Computed values

We ran DFT (r2SCAN) on tetragonal MgPt$_{2}$Zn (space group P4/mmm) and found that its volume of the unit cell is 59.20 Å³ and its number of atoms in the cell is 4. When tetragonal NO$_{4}$Sc (space group I4/m) is calculated with r²SCAN+rVV10, the volume of the unit cell is 599.0 Å³, the number of atoms in the cell is 48 and the volume per atom is 12.48 Å³. We ran DFT (r2SCAN) on cubic Ru$_{2}$TiV (space group Fm-3m) and found that its unit cell volume is 222.1 Å³, its number of atoms in the cell is 16 and its volume per atom is 13.88 Å³. We ran r²SCAN+U on Cs2MnO3 (space group C2/m) and found that its volume of the conventional unit cell is 534.0 Å³, its number of formula units Z is 4 and its volume per atom is 22.25 Å³. When trigonal AgAlCu (space group P3m1) is calculated with DFT (LDA), the volume of the conventional unit cell is 42.26 Å³ and the number of formula units Z is 1. When monoclinic Co$_{2}$GeNi$_{2}$Si$_{3}$ (space group Pm) is calculated with DFT-PBE, the unit-cell volume is 99.19 Å³ and the number of formula units Z is 1. When hexagonal Co$_{2}$Mg$_{3}$Y (space group P6/mmm) is calculated with DFT (r2SCAN), the unit cell volume is 116.1 Å³ and the number of formula units Z is 1. When RuAs4 (space group C2221) is calculated with DFT-PBEsol, the volume of the conventional unit cell (20 atoms) is 374.3 Å³.